Simulation summary

Calculations on BaMg2O3 (Immm) (at 2 GPa) with GGA-PBEsol yield a lowest optical phonon at the zone centre (negative if imaginary) of 112.8 cm⁻¹, a mean lattice thermal conductivity at 300 K of 10.24 W/(m K) and a mean lattice thermal conductivity at 300 K with a single isotope of each element of 10.45 W/(m K).